Simulation summary

When RbH2PO4 (Fdd2) is measured, the spontaneous polarisation is 5.6 μC/cm² (below Curie temperature). At the DFT (r2SCAN) level, ferroelectric RbH2PO4 in Fdd2 shows a spontaneous polarisation of 6.1 μC/cm², a switching barrier upper bound of 10.2 meV/atom, a polar well depth upper bound of 10.2 meV/atom, an ideal switching field upper bound of 29.7 MV/cm and a non-polar reference's energy above the crystal of 10.2 meV/atom.
At the r²SCAN, at 0 K, by one route level, NaMgScMoO6 in P21 shows a spontaneous polarisation of 24.7 μC/cm².
At the DFT (r2SCAN) level, BeSnN<sub>2</sub> in Pna2<sub>1</sub>, orthorhombic shows a spontaneous polarisation of 136 μC/cm², a switching barrier upper bound of 231 meV/atom, a polar well depth upper bound of 231 meV/atom, an ideal switching field upper bound of 39.0 MV/cm and a non-polar reference's energy above the crystal of 231 meV/atom.
According to r²SCAN+rVV10, LaAuS2 in Pc has a spontaneous polarisation of 3.5 μC/cm², a switching barrier upper bound of 0.4 meV/atom, a polar well depth upper bound of 0.4 meV/atom, an ideal switching field upper bound of 1.0 MV/cm and a non-polar reference's energy above the crystal of 0.4 meV/atom.
At the r²SCAN+U level, BiNi<sub>2</sub>InO<sub>6</sub> in R3, rhombohedral shows a spontaneous polarisation of 87.2 μC/cm², a switching barrier upper bound of 225 meV/atom, a polar well depth upper bound of 70.6 meV/atom, an ideal switching field upper bound of 119 MV/cm and a non-polar reference's energy above the crystal of 70.6 meV/atom.